LDA run on AlInLa2O6 (R-3) finished: unit-cell volume (hexagonal axes, 30 atoms) = 359.5 Å³
r2SCAN run on BaGa3Pd (I4mm) finished: unit-cell volume = 219.1 Å³, number of atoms in the cell = 10
HSE06+D3 run on F2HfO6P2 (P-3m1) finished: unit-cell volume = 152.8 Å³, number of atoms in the cell = 11
PBEsol run on IrTi4Zr (C2/m) finished: unit-cell volume = 200.1 Å³, number of formula units Z = 2, volume per atom = 16.68 Å³